crystal & symmetry & system & functional & DMFT fractional weight of one magnetic ion species in the states at the poorer gap edge [%] \\
\hline
V2PO4F & I41/amd, tetragonal & double counting: following, bands: pbesol, kelvin: 600 & PBEsol+DMFT at 600 K & 87 \\